{"compound": "Pt5Ge", "space_group": "C2/m", "method": "r2SCAN meta-GGA", "real part of the dielectric function at 633 nm": -9.4, "ε″(633 nm)": 25}
{"compound": "AlInZn₂La", "space_group": "#119", "method": "r2SCAN meta-GGA", "real part of the dielectric function at 633 nm": 2.0, "ε″(633 nm)": 27}
{"compound": "Rh₂GeP", "space_group": "#26", "method": "r2SCAN meta-GGA", "real part of the dielectric function at 633 nm": 14, "ε″(633 nm)": 17}
{"compound": "AlPd₆Te", "space_group": "#123", "method": "r2SCAN meta-GGA", "real part of the dielectric function at 633 nm": -4.0, "ε″(633 nm)": 32}
{"compound": "CuNi₆B₂", "space_group": "#71", "method": "r2SCAN meta-GGA", "real part of the dielectric function at 633 nm": -8.7, "ε″(633 nm)": 22}
{"compound": "LaAu5Al2", "space_group": "Immm", "method": "r2SCAN meta-GGA", "real part of the dielectric function at 633 nm": -15, "ε″(633 nm)": 16}
{"compound": "Rh₅HfY₂B₂", "space_group": "#127", "method": "r2SCAN meta-GGA", "real part of the dielectric function at 633 nm": 2.1, "ε″(633 nm)": 15}
{"compound": "Ca3LaPt8", "space_group": "R3m", "method": "r2SCAN meta-GGA", "real part of the dielectric function at 633 nm": -3.6, "ε″(633 nm)": 20}
{"compound": "Zn₈CuCa₃", "space_group": "#160", "method": "r2SCAN meta-GGA", "real part of the dielectric function at 633 nm": -13, "ε″(633 nm)": 18}
{"compound": "Y₅P₄S", "space_group": "#87", "method": "r2SCAN meta-GGA", "real part of the dielectric function at 633 nm": 9.7, "ε″(633 nm)": 6.1}
{"compound": "LaCa₃Se₄", "space_group": "#139", "method": "r²SCAN+rVV10", "real part of the dielectric function at 633 nm": 2.7, "ε″(633 nm)": 0.97}
{"compound": "LaAg2In", "space_group": "P63/mmc", "method": "r2SCAN meta-GGA", "real part of the dielectric function at 633 nm": -3.9, "ε″(633 nm)": 14}
{"compound": "Nb", "space_group": "#70", "method": "r2SCAN meta-GGA", "real part of the dielectric function at 633 nm": -2.9, "ε″(633 nm)": 31}
{"compound": "Pt₃Ir", "space_group": "#166", "method": "r2SCAN meta-GGA", "real part of the dielectric function at 633 nm": -26, "ε″(633 nm)": 26}
{"compound": "CaPdAuSn", "space_group": "F-43m", "method": "r2SCAN meta-GGA", "real part of the dielectric function at 633 nm": -18, "ε″(633 nm)": 12}
{"compound": "Cu₄Mo", "space_group": "#139", "method": "r2SCAN meta-GGA", "real part of the dielectric function at 633 nm": -12, "ε″(633 nm)": 23}
{"compound": "Hg₃Zr₅", "space_group": "#123", "method": "r2SCAN meta-GGA", "real part of the dielectric function at 633 nm": 1.9, "ε″(633 nm)": 19}
{"compound": "AuYP₂", "space_group": "#129", "method": "r2SCAN meta-GGA", "real part of the dielectric function at 633 nm": 3.9, "ε″(633 nm)": 15}
{"compound": "Sn₄AgCu", "space_group": "#15", "method": "r2SCAN meta-GGA", "real part of the dielectric function at 633 nm": -26, "ε″(633 nm)": 28}
{"compound": "Ga₂ZnCa₂", "space_group": "#12", "method": "r2SCAN meta-GGA", "real part of the dielectric function at 633 nm": -4.6, "ε″(633 nm)": 18}
{"compound": "GaNbHfC", "space_group": "#164", "method": "r2SCAN meta-GGA", "real part of the dielectric function at 633 nm": 7.1, "ε″(633 nm)": 19}
{"compound": "CuNiMg₄", "space_group": "#124", "method": "r2SCAN meta-GGA", "real part of the dielectric function at 633 nm": -14, "ε″(633 nm)": 16}
{"compound": "ordered Ba₀.₂₅Sr₀.₇₅Mg₂", "space_group": "#156", "method": "r2SCAN meta-GGA", "real part of the dielectric function at 633 nm": -12, "ε″(633 nm)": 6.9}
{"compound": "Au₃CaGe", "space_group": "#107", "method": "r2SCAN meta-GGA", "real part of the dielectric function at 633 nm": -6.7, "ε″(633 nm)": 17}
{"compound": "ZrHfMg₃", "space_group": "#186", "method": "r2SCAN meta-GGA", "real part of the dielectric function at 633 nm": -11, "ε″(633 nm)": 20}
{"compound": "La₂Ca₂Sb₂N", "space_group": "#139", "method": "r²SCAN+rVV10", "real part of the dielectric function at 633 nm": 11, "ε″(633 nm)": 4.5}
{"compound": "Ga₇Ag₅Y", "space_group": "#44", "method": "r2SCAN meta-GGA", "real part of the dielectric function at 633 nm": -16, "ε″(633 nm)": 26}
{"compound": "Hf₂Te₃", "space_group": "#12", "method": "r²SCAN+rVV10", "real part of the dielectric function at 633 nm": 5.8, "ε″(633 nm)": 11}
{"compound": "ordered NiSn₀.₅Ge₀.₅", "space_group": "#187", "method": "r2SCAN meta-GGA", "real part of the dielectric function at 633 nm": -0.45, "ε″(633 nm)": 17}
{"compound": "TiZn13", "space_group": "C2/m", "method": "r2SCAN meta-GGA", "real part of the dielectric function at 633 nm": -8.8, "ε″(633 nm)": 29}
{"compound": "InMgSr", "space_group": "#62", "method": "r2SCAN meta-GGA", "real part of the dielectric function at 633 nm": -8.8, "ε″(633 nm)": 20}
{"compound": "SnIn₂Se₄", "space_group": "#12", "method": "r²SCAN+rVV10", "real part of the dielectric function at 633 nm": 13, "ε″(633 nm)": 5.5}